First-principles data

compound & symmetry & theory & unit-cell volume [Å³] & number of atoms in the cell & volume per atom [Å³] \\
\hline
cubic Fe₃Mn₄PbO₁₂ & Im-3 & r2SCAN meta-GGA & 400.4 & 40 & 10.01 \\